{"formula": "C₁₀H₁₄N₈NiO₂", "sg": "C2/m", "xc": "r2SCAN+rVV10", "convex hull distance ΔE_hull [meV per atom]": 225, "atomization energy per atom [eV per atom]": 4.66, "crystallographic density Dx [g/cm³]": 1.60}
{"formula": "P-3m1 Co2AlSi2(0001) on I4/mmm CaO2(001)", "xc": "r2SCAN+rVV10", "remark": "this method failed a lab check: work of separation", "separation work [J/m²]": 5.89}
{"formula": "C4H20B4F2N2O6", "sg": "P-1", "case": "at 3 GPa", "xc": "r2SCAN+D3(BJ)", "crystallographic density Dx [g/cm³]": 1.696, "average nearest-neighbor distance [angstrom]": 1.123, "average distance from the F site to its 3 nearest neighbors [angstrom]": 1.568}
{"formula": "Cu₃NdS₃", "sg": "P-31m", "xc": "r2SCAN meta-GGA", "ΔEf [eV per atom]": -0.99}